1. CaCoRhGe2 (I-4m2): DFT (r2SCAN) E_form -0.61 eV per atom
2. AlZn2Ta (P4/mmm, #123): DFT (r2SCAN) CIELAB lightness 75, a* value -1, b* (CIELAB color) -2, CIELAB chroma 2
3. tetragonal garnet calcium metagermanate: an independent-particle absorption spectrum (r²SCAN, shifted to HSE06's gap) calculated offset of the absorption edge above Eg 0.31 eV, Δn(589 nm) 0.001, optical constant n at 589 nm 1.82
4. RhNb4Ta4 (I4/mmm, #139): DFT (r2SCAN) imaginary part of the dielectric constant due to interband transitions at 3 eV 17, imaginary part of the dielectric constant due to interband transitions at 5 eV 16
5. C11H14Cl2O (P21): r²SCAN+rVV10 me* along b 3.7 m_e, effective mass of electrons at an angle of 4° to the normal of the (100) plane 49 m_e
6. Ni8La16O33 (I-4, #82): r²SCAN+U average Bader charge of La 2.10 e, average Bader charge of Ni 1.32 e, average Bader charge of O -1.34 e
7. rock-salt SrO (Fm-3m): r²SCAN+D3(BJ) bulk modulus B 96 GPa [measured: bulk modulus 91 GPa (NaCl type, mean cation polyhedral modulus, equals crystal's by symmetry)]
8. PdNiSr2N (P4/mmm, #123): DFT (r2SCAN) E_form -0.58 eV per atom
9. Sc2BiS4 (C2/m): PET-OMat-S (machine-learned potential) mean atomic volume 24.5 Å3/atom
10. Pd2S3 (Pmmn): r²SCAN+rVV10 average Bader charge of Pd 0.34 e, average Bader charge of S -0.23 e
11. VK2Br4Cl2 (C2/m, #12): hybrid DFT (HSE06) highest V on-site moment magnitude within atom-centered spheres 0.96 μB
12. LaPtPdIn (P63mc): DFT (PBEsol) bulk modulus B 107 GPa
13. CdNa2Ge2S6 (Cc, #9): DFT (r2SCAN) G 12.9 GPa, Young's modulus 33.1 GPa, Poisson's ratio 0.29, crystal density 3.07 g/cc, B 25.2 GPa, AU 0.52 [measured: density 3.121 g/cm³ (monoclinic, calculated from X-ray cell)]
14. Cu2Co3MnO8 (P213): r²SCAN+U E_above_hull 39 meV atom⁻¹, crystal density 6.05 g/cc
15. ordered Mo0.75W0.25O3 (Cm, #8): hybrid DFT (HSE06) average distance d_avg from W to the 6 nearest atoms 1.936 angstrom, average distance d_avg from Mo to the 6 nearest atoms 1.935 angstrom
16. ordered AgTa0.5Nb0.5O3 (P2_12_12, #18): hybrid DFT (HSE06) calculated smallest direct gap 3.24 eV, calculated band-gap energy (incl. SOC) 3.15 eV, calculated SOC-corrected minimum direct gap 3.15 eV